HSE06 gives an ultrathin sheet of TiHf4SSe9 an electron affinity of 4.97 eV.
r2SCAN+U predicts that the (01-1) surface of Zr2MoO6 (space group P-1) (ending in O over O and Zr2MoO2, from the bulk band edges) has a surface electron affinity of 4.78 eV.